First-principles data

Formula	Symmetry	Case	Method	Calculated band gap [eV]
Hg4CdF10	I4/m	-	hybrid DFT (HSE06)	3.20
Au1 Nb1	P4/mmm, tetragonal	-	HISS	0.00
O2 Pb1 Zn1	P4mm, tetragonal	ultrathin sheet, 1 layer	HSE06@PBE	2.10
Hf4 Tc1 Zn3	P4/mmm, tetragonal	-	DFT (r2SCAN)	0.00